Simulation summary

Formula; Space group; Theory; Lowest Γ-point phonon frequency excluding acoustic modes (imaginary reported as negative) [1/cm]
In₄SbPBi₂; I4̄; BLYP; 33.35